Computed values

r²SCAN0 gives Al4CdAs4S (space group R3m, No. 160) (+1% biaxial strain parallel to (10-10), zero out-of-plane strain) a calculated smallest direct gap of 3.160 eV.

LDA (VWN) predicts that Zn2BeCdS4 (space group P3m1, No. 156) (at the lattice parameters of MgBeZn2S4) has a calculated smallest direct gap of 1.730 eV.

PBEsol gives HfPbS3 (space group R3c, No. 161) (-2.4% (0001) biaxial strain) a calculated smallest direct gap of 1.125 eV.

r²SCAN gives GaAl6ScN8 (space group P3m1, No. 156) (uniaxial strain ε = +3.6% along [0001]) a calculated smallest direct gap of 3.304 eV.

HSE06 predicts that CdMgRb2F6 (space group Fm-3m, No. 225) (-1% (001) biaxial strain) has a calculated smallest direct gap of 7.300 eV, an energy relative to the unstrained cell of 1.590 meV/atom and a mean in-plane stress, positive in tension of -1.398 GPa.

HSE06 predicts that Ca4Sb2S (space group I-42d) (+0.5% biaxial strain in the (001) plane) has a calculated smallest direct gap of 1.774 eV, an energy relative to the unstrained cell of 0.389 meV/atom and a mean in-plane stress, positive in tension of 0.493 GPa.

HSE12 gives ScLiRb2F6 (space group Fm-3m, No. 225) a calculated smallest direct gap of 10.13 eV.

LMBJ gives LiZnP (space group F-43m) (-3% biaxial strain in the (111) plane, other dimensions held) a calculated smallest direct gap of 2.861 eV.